Simulation summary

compound, symmetry, system, functional, valence band maximum below the vacuum level [eV]
K2Na(NH2)3(001) slab, P42/m, "terminated by a half-occupied layer of K over 2 H, from the bulk band edges", r²SCAN, 3.98
BaTeSe2, C2/c, "(001) surface, 3.6 Å film", rVV10, 4.59